First-principles data

compound & symmetry & theory & Vzz at the Rb nucleus [×10²¹ V/m²] & asymmetry parameter of the electric field gradient at Rb & Rb NQCC (absolute value) [MHz] & highest Rb NQR frequency [MHz] & Vzz at the Cu nucleus [×10²¹ V/m²] & asymmetry parameter of the electric field gradient at Cu \\
\hline
RbCuAm2S4 & Cmcm, #63 & r2SCAN meta-GGA & -1.75 & 0.61 & 5.66 & 3.00 & -1.88 & 0.76 \\